| formula | space group | theory | shear modulus [GPa] | Young's modulus [GPa] | Poisson ratio | density [g/cm³] | hydrostatic bulk modulus [GPa] | universal anisotropy index |
|---|---|---|---|---|---|---|---|---|
| tetragonal ZrNbIn$_2$ intermetallic | No. 123 | r²SCAN | 54.8 | 142 | 0.30 | 8.34 | 117 | 2.1 |